formula; space group; theory; remark; highest zone-center phonon frequency [cm-1]
RbLiO; Pnma; r²SCAN; without LO-TO splitting; 685